[r2SCAN + spin-orbit coupling] Nb₁₂MnAl₃ (Pmmm, #47): E_MAE = 0.057 meV per magnetic atom